Computed values

K3NaTa4O12 (potassium sodium tantalum oxide) (R3m) was studied in r2SCAN, where its net moment per formula unit equals 0.00 μB. Within r2SCAN, intermetallic Ti6AgIn (Amm2) is found to have a net moment per formula unit of 0.00 μB. Within PBEsol, intermetallic YGa (Cmcm) is found to have a net moment per formula unit of 0.00 μB. Within optB86b-vdW, AgBiI4 (silver bismuth iodide) (Imma) is found to have a net moment per formula unit of 0.00 μB. intermetallic Mg9Sn5 (P63/m) was studied in r2SCAN, where its net moment per formula unit equals 0.00 μB. KC3O4N3 (C2/m) was studied in r2SCAN, where its net moment per formula unit equals 0.00 μB. Fe2Si3 (P-4c2) was studied in r2SCAN, where its net moment per formula unit equals 0.00 μB. La5Ge3 (lanthanum germanide) (P63/mcm) was studied in r2SCAN, where its net moment per formula unit equals 1.4 μB.